Zn2Al3CrO8 in R-3m, at 600 K
functional: r2SCAN+U
lattice thermal conductivity: 14 W/(m K)
isotopically pure lattice thermal conductivity: 14 W/(m K)
lattice thermal conductivity in 100 nm grains: 8.8 W/(m K)
lattice thermal diffusivity: 3.5 mm²/s
isochoric heat capacity: 3.87 MJ/(m³ K)
heat capacity weighted anharmonic linewidth percent of frequency: 1.8

BAlAs2 in Pmm2, -3% biaxial strain in the (001) plane
functional: HSE06
remark: without LO-TO splitting
top optical phonon: 666 cm⁻¹

CaCdOSe in P63mc
functional: HSE06
computed smallest direct gap: 2.142 eV
hole mass (harmonic mean over directions): 0.421 m_e

CuAu-ordered InGaSb2
functional: r2SCAN+rVV10
energy above hull: 17 meV/atom
cohesive energy: 3.00 eV/atom
density: 5.64 g/cm³
formation energy with spin-orbit coupling: -0.188 eV/atom

Ra3(AsO4)2 in R-3m
functional: r2SCAN
distance to the next valence band: 0.00 eV

Lu6Ge4O17 in P2/c, Ge on the Lu site, site 4g at 0.33 0.41 0.69
functional: HSE06
remark: further charges may be stable
transition level above valence band (+1/-1): 3.59 eV
transition level below conduction band (+1/-1): 1.78 eV

SrIr2GaSi in P4/nmm, 193Ir Mössbauer spectrum
functional: r2SCAN
mean isomer shift against Ir metal: 0.64 mm/s

Nb4GaC2P in P-6m2, neutral Ga monovacancy, Ga-rich
functional: r2SCAN
unrelaxed formation energy: 2.33 eV
change of net moment: 0.0 μB

Y3RuO6 in R-3, at 600 K
functional: r2SCAN
median free path (heat carriers): 28 nm
median speed (heat carriers): 3.6 km/s
median lifetime (heat carriers): 6.6 ps

La4CO3 in P2/c
functional: r2SCAN
wavelength (dip in reflectance): 420 nm
reflectance (dip in reflectance): 11 %

Mg3Cu5 in P4/mmm
functional: r2SCAN
interband ε2 (3 eV): 5.6
interband ε2 (5 eV): 3.9

β-MgPd3
functional: r2SCAN, from the Fermi surface
mean plasma frequency: 5.98 eV

double perovskite Ca2FeSbO6, at 300 K
functional: r2SCAN+U
cubic forces at classical thermal displacements percent of harmonic: 14
four phonon percent of heat carrying phonons scattering: 9
tunnelling percent of conductivity: 9

Dy3CuSiS7 in P63
functional: r2SCANh
density: 5.58 g/cm³
energy above competing phases: -34 meV/atom
observed: density = 5.591 g/cm³ (hexagonal, calculated from X-ray cell)

Ag8GaAl4 in Amm2
functional: r2SCAN
width of hyperbolic range: 0.00 eV
mean interband ε2 from 800 to 2500 nm: 50

Cs3La2PuSe6 in C2/m
functional: r2SCAN+rVV10
sizes of spin moments (with spin-orbit coupling, Pu): 4.67 μB
net spin moment (with spin-orbit coupling): 4.86 μB per formula unit

LaPd6Au6 in Immm
functional: r2SCAN
plasma frequency: 4.22 eV
rms Fermi velocity: 5.31 ×10⁵ m/s
resistivity times mean free path: 15.8 ×10⁻¹⁶ Ω m²
lowest plasma frequency: 4.04 eV
highest plasma frequency: 4.45 eV
resistivity times mean free path along best axis: 13.9 ×10⁻¹⁶ Ω m²

Mg2HgCdS4 in I-42m, Fe at the Mg position, in the growth that favours it most
functional: r2SCAN with HSE06 band edges
remark: further charges may be stable
formation energy with Fermi level at valence band top (charge +1): -1.15 eV
formation energy with Fermi level at valence band top (charge 0): 0.29 eV
formation energy with Fermi level at valence band top (charge -1): 3.21 eV

cubic perovskite STO, As at the O position, 1 in 24
functional: HISS
net spin moment of the cell: 1 μB
largest spin moment on one atom: 0.402 μB

Sc2ZrN3 in Immm
functional: anisotropic Eliashberg theory in PBEsol
superconducting temperature by anisotropic Eliashberg theory: 0.2 K

Ba3TiAs4 in Pnma
functional: r2SCAN+rVV10
field gradient Vzz (Ti): -1.73 ×10²¹ V/m²
field gradient's asymmetry (Ti): 0.55
quadrupole coupling size (Ti): 10.4 MHz
highest NQR line (Ti): 2.15 MHz

Ca5Ga2Sn5 in C2/m
functional: r2SCAN
states at Fermi level with spin-orbit coupling: 0.43 per eV per atom

podlesnoite (BaCa2(CO3)2F2), at 300 K
functional: r2SCAN
lattice thermal conductivity within one 100 nm grain (a): 1.7 W/(m K)
lattice thermal conductivity within one 100 nm grain (b): 1.5 W/(m K)
lattice thermal conductivity within one 100 nm grain (c): 1.9 W/(m K)

Sr3MgO in Pm-3m
functional: r2SCAN+rVV10
mean Bader basin volume (Sr): 23.6 Å³
mean Bader basin volume (Mg): 57.8 Å³
mean Bader basin volume (O): 18.6 Å³

SrAc2PtO6 in P21/c
functional: r2SCAN
electrons per atom (filled shells, O 2p): 4.8
band centre from the valence band top (filled shells, O 2p): -2.65 eV

orthorhombic gadolinium aluminate
functional: r2SCAN shifted to the HSE06 gap
refractive index at 589 nm (along a): 1.95
refractive index at 589 nm (along b): 1.93
refractive index at 589 nm (along c): 1.96

Na2ZnP2O7 (sodium zinc pyrophosphate) in P42/mnm
functional: r2SCAN
gap slope with pressure: 53.2 meV/GPa
computed gap slope with log volume: -3.08 eV
computed least direct gap slope with log volume: -3.08 eV
hydrostatic bulk modulus: 57.9 GPa

LaN (lanthanum nitride) in R3m
functional: r2SCAN
density: 6.77 g/cm³
energy above competing phases: -199 meV/atom
cohesive energy: 5.89 eV/atom
observed: LaN (Fm-3m): cohesive energy = 6.26 eV per atom; LaN (cubic, Fm-3m): density = 6.73 g/cm³ (298 K)

La0.5Bi0.5Al0.25Sc0.75O3/PbTiO3 heterojunction (substrate: PbTiO3(001))
functional: a dielectric-dependent hybrid + SOC
remark: this method failed a lab check: barrier for electrons
electron barrier from the first layer into the second: -1.062 eV

Hf3RhIr2Al3 in P-62m
functional: r2SCAN
permittivity at 633 nm (ε1): 10
permittivity at 633 nm (ε2): 20

Sc4C3 in I-43d, La substituting for Sc, 1 in 16
functional: HSE06
remark: doubtful: it includes the strain energy of another functional's geometry
substitution energy: 2.32 eV

CaAuP in Pnma
functional: r2SCAN
mean electron mass: 0.31 electron masses